Calculated properties

crystal  symmetry  functional  result
fcc Ag  -  MACE-MPA-0 (machine-learned potential)  cell volume V 72.06 Å³; number of atoms in the cell 4; volume per atom 18.02 Å³
C10H10F6N2PPd  #2  r2SCAN+rVV10  unit-cell volume (Z = 2) 591.0 Å³; volume per atom 9.850 Å³
CsLaTe2  #160  r2SCAN meta-GGA  unit cell volume (hexagonal axes) 529.1 Å³; number of atoms in the cell 12
MoZn  #11  r2SCAN meta-GGA  unit cell volume (Z = 2) 58.88 Å³; volume per atom 14.72 Å³
FeCr2S4  #12  r2SCAN meta-GGA  unit-cell volume 189.8 Å³; number of atoms in the cell 14
Rb2TlAgBr6  P21/c  r2SCAN+rVV10  cell volume V (20 atoms) 644.2 Å³
Hf12Ti35Be  #38  r2SCAN meta-GGA  volume of the unit cell (96 atoms) 1767 Å³; volume per atom 18.41 Å³
TiWRuPt  P4mm  DFT (PBE)  unit cell volume 62.47 Å³; number of atoms in the cell 4
TlGaTe2  I4/mcm  DFT (PBEsol)  unit-cell volume 471.8 Å³; number of formula units Z 4
Mg7Zn4RuF24  #47  r2SCAN meta-GGA  unit-cell volume 405.0 Å³; number of atoms in the cell 36
C13H15N2O5PS  #2  r2SCAN+rVV10  volume of the unit cell 724.5 Å³; number of formula units Z 2
V5CrGa2  #139  r2SCAN meta-GGA  cell volume 213.6 Å³; number of atoms in the cell 16